DFT results

According to r²SCAN, orthorhombic Mg₂PN₃ (space group Cmc2₁, No. 36) has a bandgap temperature coefficient dE_g/dT at 300 K of -0.69 meV/K, a band gap ZPR of -499 meV, a band-gap renormalisation ΔE_g at T = 300 K of -605 meV, a temperature-induced bandgap shift from 0 K to 300 K of -106 meV and a mean optical dielectric constant of 4.00.

According to r²SCAN, monoclinic Ga₂S₃ (space group Cm, No. 8) has a thermal expansion contribution to the band gap temperature coefficient at 300 K of -0.06 meV/K, a ΔE_g from zero-point lattice expansion of -10 meV and a band gap shift at 300 K due to zero-point and thermal lattice expansion of -21 meV.

According to r²SCAN, monoclinic In₃GaN₄ (space group Cm, No. 8) has a bandgap temperature coefficient dE_g/dT at 300 K of -0.23 meV/K, a band gap ZPR of -110 meV, a band-gap renormalisation ΔE_g at T = 300 K of -150 meV, a temperature-induced bandgap shift from 0 K to 300 K of -40 meV and a mean optical dielectric constant of 8.20.

At the r²SCAN level, orthorhombic Cd₄Te₃S (space group Pmm2, No. 25) shows a bandgap temperature coefficient dE_g/dT at 300 K of -0.32 meV/K, a band gap ZPR of -50 meV, a band-gap renormalisation ΔE_g at T = 300 K of -123 meV, a temperature-induced bandgap shift from 0 K to 300 K of -73 meV and a mean optical dielectric constant of 7.10.